DFT results

Na2CdPaSe4 (P2/m) was studied in r²SCAN+rVV10, where its electron DOS effective mass equals 8.1 m₀, its Nc at 300 K equals 5.7e+20 cm⁻³, its energy distance to the next-lowest conduction band with the same spin orientation equals 0.09 eV, its hole density-of-states effective mass equals 18 m₀, its effective valence band density of states (300 K) equals 1.9e+21 cm⁻³ and its VB1–VB2 splitting in the spin channel of the VBM equals 0.08 eV.
Ag2Ga2SeS3 (C2) was studied in r2SCAN meta-GGA, where its electron DOS effective mass equals 0.17 m₀, its Nc at 300 K equals 1.7e+18 cm⁻³, its energy separation between the two lowest conduction bands equals 1.57 eV, its hole effective mass equals 0.85 m₀, its hole density-of-states effective mass equals 1.0 m₀ and its effective valence band density of states (300 K) equals 2.7e+19 cm⁻³.
Ag2TiTeO6 (R3) was studied in r2SCAN meta-GGA, where its electron DOS effective mass equals 0.53 m₀, its Nc at 300 K equals 9.5e+18 cm⁻³, its energy separation between the two lowest conduction bands equals 1.15 eV, its hole effective mass equals 3.0 m₀, its hole density-of-states effective mass equals 11 m₀ and its effective valence band density of states (300 K) equals 9.3e+20 cm⁻³.
Cs2LiFe(CN)6 (Fm-3m) was studied in r2SCAN meta-GGA, where its electron DOS effective mass equals 1.8 m₀, its Nc at 300 K equals 6.1e+19 cm⁻³, its energy distance to the next-lowest conduction band with the same spin orientation equals 3.60 eV, its energy separation to the opposite-spin conduction band minimum equals 3.36 eV, its hole effective mass equals 5.6 m₀ and its hole density-of-states effective mass equals 5.4 m₀.
Within r2SCAN meta-GGA, CaRhIO6 (P-31c) is found to have an electron DOS effective mass of 1.1 m₀, a Nc at 300 K of 2.8e+19 cm⁻³, an energy separation between the two lowest conduction bands of 0.46 eV, a hole effective mass of 7.0 m₀, a hole density-of-states effective mass of 20 m₀ and an effective valence band density of states (300 K) of 2.3e+21 cm⁻³.
CsLiPr2S4 (Cmcm) was studied in r²SCAN+rVV10, where its electron DOS effective mass equals 0.73 m₀, its Nc at 300 K equals 1.6e+19 cm⁻³, its energy separation between the two lowest conduction bands equals 0.01 eV, its hole effective mass equals 1.7 m₀, its hole density-of-states effective mass equals 3.4 m₀ and its effective valence band density of states (300 K) equals 1.6e+20 cm⁻³.
RbTlS5 (Cm) was studied in r²SCAN+rVV10, where its electron DOS effective mass equals 1.9 m₀, its Nc at 300 K equals 6.5e+19 cm⁻³, its energy separation between the two lowest conduction bands equals 0.78 eV, its hole effective mass equals 1.6 m₀, its hole density-of-states effective mass equals 2.6 m₀ and its effective valence band density of states (300 K) equals 1e+20 cm⁻³.
palmierite-type barium orthovanadate was studied in r2SCAN meta-GGA, where its electron DOS effective mass equals 5.2 m₀, its Nc at 300 K equals 2.9e+20 cm⁻³, its energy separation between the two lowest conduction bands equals 0.19 eV, its hole effective mass equals 3.7 m₀, its hole density-of-states effective mass equals 5.6 m₀ and its effective valence band density of states (300 K) equals 3.3e+20 cm⁻³.